Computed values

compound; space group; theory; remark; lowest zone-center optical phonon frequency (negative if imaginary) [cm⁻¹]
monoclinic BaCaBiTaO₆; Cm, no. 8; SevenNet-0 (machine-learned potential); -; -63.23
Y₂C electride; -; PET-OMAD-S (machine-learned potential); -; 128.6
monoclinic Sc₂MoAl₂Ga; C2/m, no. 12; PET-OMAD-S (machine-learned potential); -; 94.17
SrO4Br2; Ccce; PBEsol+D3(BJ); doubtful: it relaxed to a cell whose proportions differ from the given one's by over 8%; 56.16